Calculated properties

We ran DFT (PBEsol) on LaHf3 (P-6m2) and found that its basal-plane ρλ is 13.13 10⁻¹⁶ Ω m² and its bulk resistivity × MFP, c direction is 21.12 10⁻¹⁶ Ω m². We ran r2SCAN shifted to the HSE06 gap on BiCd2SbO6 (R3) and found that its E_onset (direct absorption, α = 1/μm) is 3.62 eV, its calculated absorption onset energy minus bandgap is 0.38 eV, its E_onset (direct absorption, α = 10/μm) is 3.92 eV, its linear absorption coefficient (direct transitions, 589 nm) is 0.00 per μm and its η_max of an ideal 0.5 μm thick solar cell (direct transitions only) is 0.7 %. We ran r2SCAN meta-GGA on a neutral O vacancy (site 3 of 3) in LiBa5Nb4O15 (R-3m) (25-atom cell, from the pure elements) and found that its E_form is 6.54 eV. When an AgSr(001) slab (Pnma) (terminated by a half-occupied layer of AgSr over AgSr) is calculated with r2SCAN meta-GGA, the vacuum work function is 2.60 eV.